HSE06 with spin–orbit coupling predicts that the interface of In0.0625Al0.4375Ga0.5N with GaN, pseudomorphic on GaN(10−10) (remark: this method failed a lab check: barrier for holes) has a valence band offset of In0.0625Al0.4375Ga0.5N with respect to GaN of -0.238 eV.
a dielectric-dependent hybrid with spin–orbit coupling predicts that the interface of SrxPb1−xTiO3 (x = 0.5) with NaSbO3, pseudomorphic on LSAT(001) has a valence band offset of Sr0.5Pb0.5TiO3 with respect to NaSbO3 of 2.25 eV, a computed band gap Eg of Sr0.5Pb0.5TiO3 of 2.41 eV and a computed band gap Eg of NaSbO3 of 3.63 eV.
a dielectric-dependent hybrid with spin–orbit coupling predicts that the interface of LaScO3 with SrHfxGe1−xO3 (x = 0.75), pseudomorphic on SrHf0.75Ge0.25O3(001) has a valence band offset of LaScO3 with respect to SrHf0.75Ge0.25O3 of 0.452 eV, a computed band gap Eg of LaScO3 of 6.185 eV and a computed band gap Eg of SrHf0.75Ge0.25O3 of 6.520 eV.
a dielectric-dependent hybrid with spin–orbit coupling gives the interface of CaTiO3 with LaAlO3, pseudomorphic on LSAT(001) a valence band offset of CaTiO3 with respect to LaAlO3 of 0.091 eV, a computed band gap Eg of CaTiO3 of 3.886 eV and a computed band gap Eg of LaAlO3 of 5.449 eV.
a dielectric-dependent hybrid with spin–orbit coupling predicts that the interface of LaYO3 with BaHfxSn1−xO3 (x = 0.75), pseudomorphic on BaHf0.75Sn0.25O3(001) has a valence band offset of LaYO3 with respect to BaHf0.75Sn0.25O3 of 0.464 eV, a computed band gap Eg of LaYO3 of 6.897 eV and a computed band gap Eg of BaHf0.75Sn0.25O3 of 5.987 eV.
HSE06 with spin–orbit coupling gives Al0.6875Ga0.3125N/Al0.5Ga0.5N on AlN(0001) (remark: this method failed a lab check: barrier for holes) a valence band offset of Al0.6875Ga0.3125N with respect to Al0.5Ga0.5N of -0.162 eV.
HSE06 with spin–orbit coupling predicts that GaAs0.375P0.25Sb0.375/Ge on Ge(110) has a valence band offset of GaAs0.375P0.25Sb0.375 with respect to Ge of -0.173 eV, a computed band gap Eg of GaAs0.375P0.25Sb0.375 of 1.072 eV and a computed band gap Eg of Ge of 0.716 eV.
a dielectric-dependent hybrid with spin–orbit coupling predicts that the interface of β-(InxGa1−x)2O3 (x = 0.125) with β-AlInxGa1−xO3 (x = 0.25), pseudomorphic on β-AlIn0.25Ga0.75O3(010) (remark: this method failed a lab check: barrier for holes) has a valence band offset of β-In0.25Ga1.75O3 with respect to β-AlIn0.25Ga0.75O3 of 0.049 eV.
a dielectric-dependent hybrid with spin–orbit coupling predicts that the interface of LaScO3 with BiScO3, pseudomorphic on LaScO3(001) has a valence band offset of LaScO3 with respect to BiScO3 of -0.878 eV, a computed band gap Eg of LaScO3 of 6.168 eV and a computed band gap Eg of BiScO3 of 3.465 eV.
a dielectric-dependent hybrid with spin–orbit coupling gives the interface of BaxCa1−xZrO3 (x = 0.5) with YScO3, pseudomorphic on SrSnO3(001) a valence band offset of Ba0.5Ca0.5ZrO3 with respect to YScO3 of -0.760 eV, a computed band gap Eg of Ba0.5Ca0.5ZrO3 of 5.542 eV and a computed band gap Eg of YScO3 of 6.313 eV.
HSE06 with spin–orbit coupling gives the interface of GaAs1−xPx (x = 0.125) with AlP1−xSbx (x = 0.1875), pseudomorphic on AlP0.8125Sb0.1875(001) a valence band offset of GaAs0.875P0.125 with respect to AlP0.8125Sb0.1875 of 0.447 eV, a computed band gap Eg of GaAs0.875P0.125 of 1.493 eV and a computed band gap Eg of AlP0.8125Sb0.1875 of 1.586 eV.
a dielectric-dependent hybrid with spin–orbit coupling predicts that the interface of KNbO3 with BaxCa1−xTiO3 (x = 0.5), pseudomorphic on KNbO3(001) has a valence band offset of KNbO3 with respect to Ba0.5Ca0.5TiO3 of -0.110 eV, a computed band gap Eg of KNbO3 of 2.89 eV and a computed band gap Eg of Ba0.5Ca0.5TiO3 of 3.29 eV.
a dielectric-dependent hybrid with spin–orbit coupling predicts that the interface of SrxPb1−xTiO3 (x = 0.5) with KxNa1−xTaO3 (x = 0.5), pseudomorphic on SrTiO3(001) has a valence band offset of Sr0.5Pb0.5TiO3 with respect to K0.5Na0.5TaO3 of 1.351 eV, a computed band gap Eg of Sr0.5Pb0.5TiO3 of 2.535 eV and a computed band gap Eg of K0.5Na0.5TaO3 of 4.009 eV.
a dielectric-dependent hybrid with spin–orbit coupling gives β-Al0.25Ga1.75O3/β-AlIn0.25Ga0.75O3 on β-Ga2O3(001) (remark: this method failed a lab check: barrier for holes) a valence band offset of β-Al0.25Ga1.75O3 with respect to β-AlIn0.25Ga0.75O3 of 0.113 eV.
a dielectric-dependent hybrid with spin–orbit coupling predicts that β-Ga2O3/β-Al0.75In0.25GaO3 on β-Al0.75In0.25GaO3(010) (remark: this method failed a lab check: barrier for holes) has a valence band offset of β-Ga2O3 with respect to β-Al0.75In0.25GaO3 of -0.020 eV.
a dielectric-dependent hybrid with spin–orbit coupling predicts that β-Al0.75In0.5Ga0.75O3/β-AlIn0.25Ga0.75O3 on β-AlIn0.25Ga0.75O3(−201) (remark: this method failed a lab check: barrier for holes) has a valence band offset of β-Al0.75In0.5Ga0.75O3 with respect to β-AlIn0.25Ga0.75O3 of 0.358 eV.